Calculations on a-Ge₀.₁₆As₀.₃₁Se₀.₅₃ with r2SCAN+rVV10 (remark: a learned potential made the glass; this method failed its lab check; its conductivities tend to be low) yield a thermal conductivity (Allen-Feldman, 300 K) of 0.147 W/(m·K) and a thermal diffusivity coefficient at 300 K of 0.110 mm²/s.

With r2SCAN+rVV10, we obtain for amorphous Al58Zr42 oxynitride with 47% N (remark: a learned potential made the glass; this method failed its lab check; its conductivities tend to be low) a thermal conductivity (Allen-Feldman, 300 K) of 1.04 W/(m·K) and a thermal diffusivity coefficient at 300 K of 0.436 mm²/s.

Calculations on a-Ta₀.₇₄Si₀.₂₆O₂.₃₇ with r2SCAN+rVV10 (remark: a learned potential made the glass; this method failed its lab check; its conductivities tend to be low) yield a thermal conductivity (Allen-Feldman, 300 K) of 0.588 W/(m·K) and a thermal diffusivity coefficient at 300 K of 0.304 mm²/s.

With r2SCAN+rVV10, we obtain for a-Zr₀.₇₇Nb₀.₂₃O₂.₁₁₅ (remark: a learned potential made the glass; this method failed its lab check; its conductivities tend to be low) a thermal conductivity (Allen-Feldman, 300 K) of 1.01 W/(m·K) and a thermal diffusivity coefficient at 300 K of 0.408 mm²/s.

Calculations on a-AlLaYOxNy (Al:La:Y = 86:8:6, O:N = 70:30) with r2SCAN+rVV10 (remark: a learned potential made the glass; this method failed its lab check; its conductivities tend to be low) yield a thermal conductivity (Allen-Feldman, 300 K) of 1.14 W/(m·K) and a thermal diffusivity coefficient at 300 K of 0.499 mm²/s.

With r2SCAN+rVV10, we obtain for a-In₀.₄₆Ga₀.₃₇Sn₀.₁₇O₁.₅₈ (remark: a learned potential made the glass; this method failed its lab check; its conductivities tend to be low) a thermal conductivity (Allen-Feldman, 300 K) of 0.780 W/(m·K) and a thermal diffusivity coefficient at 300 K of 0.311 mm²/s.

With r2SCAN+rVV10, we obtain for a-Hf₀.₅₆Si₀.₂₉Sc₀.₁₅O₁.₉₂₅ (remark: a learned potential made the glass; this method failed its lab check; its conductivities tend to be low) a thermal conductivity (Allen-Feldman, 300 K) of 0.695 W/(m·K) and a thermal diffusivity coefficient at 300 K of 0.302 mm²/s.

Calculations on a-Ge₀.₁₇Te₀.₆₃Se₀.₂ with r2SCAN+rVV10 (remark: a learned potential made the glass; this method failed its lab check; its conductivities tend to be low) yield a thermal conductivity (Allen-Feldman, 300 K) of 0.122 W/(m·K) and a thermal diffusivity coefficient at 300 K of 0.106 mm²/s.

With r2SCAN+rVV10, we obtain for a-Ge₀.₁₁Sb₀.₃₁Se₀.₂₅S₀.₃₃ (remark: a learned potential made the glass; this method failed its lab check; its conductivities tend to be low) a thermal conductivity (Allen-Feldman, 300 K) of 0.165 W/(m·K) and a thermal diffusivity coefficient at 300 K of 0.124 mm²/s.

With r2SCAN+rVV10, we obtain for a-Zn₀.₆₄Ga₀.₃₆O₁.₁₈ (remark: a learned potential made the glass; this method failed its lab check; its conductivities tend to be low) a thermal conductivity (Allen-Feldman, 300 K) of 0.808 W/(m·K) and a thermal diffusivity coefficient at 300 K of 0.301 mm²/s.

Calculations on a-Sn₀.₁₅As₀.₅Sb₀.₀₅Te₀.₃ with r2SCAN+rVV10 (remark: a learned potential made the glass; this method failed its lab check; its conductivities tend to be low) yield a thermal conductivity (Allen-Feldman, 300 K) of 0.164 W/(m·K) and a thermal diffusivity coefficient at 300 K of 0.122 mm²/s.

Calculations on a-In₀.₅₆Mg₀.₂₄Si₀.₂O₁.₄₈ with r2SCAN+rVV10 (remark: a learned potential made the glass; this method failed its lab check; its conductivities tend to be low) yield a thermal conductivity (Allen-Feldman, 300 K) of 0.739 W/(m·K) and a thermal diffusivity coefficient at 300 K of 0.304 mm²/s.

Calculations on a-Si₀.₇₃Al₀.₂₇O₁.₈₆₅ with r2SCAN+rVV10 (remark: a learned potential made the glass; this method failed its lab check; its conductivities tend to be low) yield a thermal conductivity (Allen-Feldman, 300 K) of 0.955 W/(m·K) and a thermal diffusivity coefficient at 300 K of 0.533 mm²/s.

With r2SCAN+rVV10, we obtain for amorphous Si72Y28 oxynitride with 10% N (remark: a learned potential made the glass; this method failed its lab check; its conductivities tend to be low) a thermal conductivity (Allen-Feldman, 300 K) of 0.802 W/(m·K) and a thermal diffusivity coefficient at 300 K of 0.399 mm²/s.

With r2SCAN+rVV10, we obtain for a-Ta₀.₅₆Ti₀.₄₄O₂.₂₈ (remark: a learned potential made the glass; this method failed its lab check; its conductivities tend to be low) a thermal conductivity (Allen-Feldman, 300 K) of 0.779 W/(m·K) and a thermal diffusivity coefficient at 300 K of 0.329 mm²/s.

With r2SCAN+rVV10, we obtain for a-Sn₀.₀₇Te₀.₆₂S₀.₃₁ (remark: a learned potential made the glass; this method failed its lab check; its conductivities tend to be low) a thermal conductivity (Allen-Feldman, 300 K) of 0.144 W/(m·K) and a thermal diffusivity coefficient at 300 K of 0.119 mm²/s.

Calculations on a-Zr₀.₆₉Nb₀.₂₁Ge₀.₀₅Te₀.₀₅O₂.₁₀₅ with r2SCAN+rVV10 (remark: a learned potential made the glass; this method failed its lab check; its conductivities tend to be low) yield a thermal conductivity (Allen-Feldman, 300 K) of 0.952 W/(m·K) and a thermal diffusivity coefficient at 300 K of 0.390 mm²/s.

Calculations on a-Ta₀.₅₄Y₀.₂₉Zr₀.₁₇O₂.₁₂₅ with r2SCAN+rVV10 (remark: a learned potential made the glass; this method failed its lab check; its conductivities tend to be low) yield a thermal conductivity (Allen-Feldman, 300 K) of 0.810 W/(m·K) and a thermal diffusivity coefficient at 300 K of 0.340 mm²/s.

Calculations on a-Al₀.₅₃Y₀.₂₄Hf₀.₂₃O₁.₆₁₅ with r2SCAN+rVV10 (remark: a learned potential made the glass; this method failed its lab check; its conductivities tend to be low) yield a thermal conductivity (Allen-Feldman, 300 K) of 0.910 W/(m·K) and a thermal diffusivity coefficient at 300 K of 0.375 mm²/s.

With r2SCAN+rVV10, we obtain for amorphous Si79Al21 oxynitride with 51% N (remark: a learned potential made the glass; this method failed its lab check; its conductivities tend to be low) a thermal conductivity (Allen-Feldman, 300 K) of 1.21 W/(m·K) and a thermal diffusivity coefficient at 300 K of 0.596 mm²/s.

Calculations on a-Ti₀.₈₄Te₀.₁₆O₂ with r2SCAN+rVV10 (remark: a learned potential made the glass; this method failed its lab check; its conductivities tend to be low) yield a thermal conductivity (Allen-Feldman, 300 K) of 1.02 W/(m·K) and a thermal diffusivity coefficient at 300 K of 0.410 mm²/s.

With r2SCAN+rVV10, we obtain for a-Ge₀.₄₄Te₀.₃₂Se₀.₂₄ (remark: a learned potential made the glass; this method failed its lab check; its conductivities tend to be low) a thermal conductivity (Allen-Feldman, 300 K) of 0.171 W/(m·K) and a thermal diffusivity coefficient at 300 K of 0.127 mm²/s.

Calculations on a-Ta₀.₄₄Si₀.₃₁Hf₀.₂₅O₂.₂₂ with r2SCAN+rVV10 (remark: a learned potential made the glass; this method failed its lab check; its conductivities tend to be low) yield a thermal conductivity (Allen-Feldman, 300 K) of 0.620 W/(m·K) and a thermal diffusivity coefficient at 300 K of 0.298 mm²/s.

Calculations on a-SiZrLaOxNy (Si:Zr:La = 66:19:15, O:N = 41:59) with r2SCAN+rVV10 (remark: a learned potential made the glass; this method failed its lab check; its conductivities tend to be low) yield a thermal conductivity (Allen-Feldman, 300 K) of 0.802 W/(m·K) and a thermal diffusivity coefficient at 300 K of 0.392 mm²/s.

Calculations on a-Al₀.₅₅Y₀.₄Zr₀.₀₅O₁.₅₂₅ with r2SCAN+rVV10 (remark: a learned potential made the glass; this method failed its lab check; its conductivities tend to be low) yield a thermal conductivity (Allen-Feldman, 300 K) of 1.01 W/(m·K) and a thermal diffusivity coefficient at 300 K of 0.427 mm²/s.

Calculations on a-HfAlOxNy (Hf:Al = 57:43, O:N = 82:18) with r2SCAN+rVV10 (remark: a learned potential made the glass; this method failed its lab check; its conductivities tend to be low) yield a thermal conductivity (Allen-Feldman, 300 K) of 0.810 W/(m·K) and a thermal diffusivity coefficient at 300 K of 0.328 mm²/s.

With r2SCAN+rVV10, we obtain for a-Ge₀.₀₅Sb₀.₁₇Te₀.₂Se₀.₅₈ (remark: a learned potential made the glass; this method failed its lab check; its conductivities tend to be low) a thermal conductivity (Allen-Feldman, 300 K) of 0.146 W/(m·K) and a thermal diffusivity coefficient at 300 K of 0.117 mm²/s.

With r2SCAN+rVV10, we obtain for a-Ge₀.₂₆Te₀.₃₄Se₀.₄ (remark: a learned potential made the glass; this method failed its lab check; its conductivities tend to be low) a thermal conductivity (Allen-Feldman, 300 K) of 0.132 W/(m·K) and a thermal diffusivity coefficient at 300 K of 0.109 mm²/s.

With r2SCAN+rVV10, we obtain for amorphous Ge25Si8S34Se33 (remark: a learned potential made the glass; this method failed its lab check; its conductivities tend to be low) a thermal conductivity (Allen-Feldman, 300 K) of 0.172 W/(m·K) and a thermal diffusivity coefficient at 300 K of 0.138 mm²/s.